Calculated properties

According to r2SCAN with HSE06 band edges, the point defect Dy(La) in Ga1 La3 O6 (Cmc2₁) (Wyckoff 8b, (x, y, z) = (0.19, 0.39, 0.04)) (remark: further charges may be stable) has a number of unpaired electrons outside 4f shells in charge state +2 of 0.00, a number of unpaired electrons outside 4f shells in charge state +1 of 1 and a number of unpaired electrons outside 4f shells in charge state 0 of 0.00.